When Cd4Mg2S4TeSe (Cm) is calculated with HSE06, the unit cell volume (24 atoms) is 639.5 Å³ and the volume per atom is 26.65 Å³. When Al2La4O (I4/mmm) is calculated with HISS, the unit cell volume is 406.2 Å³ and the number of atoms in the cell is 14. We ran r²SCAN+rVV10 on cubic Laves phase Rh2Ca and found that its unit cell volume (24 atoms) is 417.6 Å³ and its volume per atom is 17.40 Å³. We ran r2SCAN on Sr2Ag7Se6 (P-31m) and found that its unit cell volume is 357.4 Å³ and its number of formula units Z is 1. We ran r2SCAN on OsHf (Pm-3m) and found that its unit cell volume is 34.14 Å³ and its number of atoms in the cell is 2. We ran PET-OMAD-S (machine-learned potential) on barium acetylide (BaC2) (C2/c) and found that its unit cell volume (12 atoms) is 271.9 Å³ and its volume per atom is 22.66 Å³. When BeMgSi2As4 (I-4) is calculated with PBEsol, the unit cell volume (16 atoms) is 337.4 Å³ and the volume per atom is 21.09 Å³. We ran MACE-MPA-0 (machine-learned potential) on PdMoTiSi3 (Amm2) and found that its unit cell volume (12 atoms) is 179.1 Å³ and its volume per atom is 14.92 Å³. When GaAu3Ba (I4mm) is calculated with PBEsol, the unit cell volume is 227.1 Å³, the number of formula units Z is 2 and the volume per atom is 22.71 Å³. We ran r2SCAN on Al3Be4B4 (I4/mmm) and found that its unit cell volume is 192.7 Å³, its number of formula units Z is 2 and its volume per atom is 8.760 Å³. We ran r²SCAN+rVV10 on iridium(IV) iodide (IrI4) (C2/m) and found that its unit cell volume (Z = 4) is 875.8 Å³. We ran PBE on SnGe3O8 (C2/m) and found that its unit cell volume (24 atoms) is 250.4 Å³. We ran PBEsol on CuNi4Co2 (R-3m) and found that its unit cell volume (hexagonal axes, 21 atoms) is 220.5 Å³. We ran PBEsol on Ge2SiC (P-4m2) and found that its unit cell volume (Z = 1) is 65.62 Å³ and its volume per atom is 16.41 Å³. When cubic SrSnO3 (Pm-3m) is calculated with PBE, the unit cell volume is 68.98 Å³ and the number of atoms in the cell is 5. When MnRbTe2 (I-4m2) is calculated with PBEsol, the unit cell volume is 264.4 Å³ and the number of formula units Z is 2.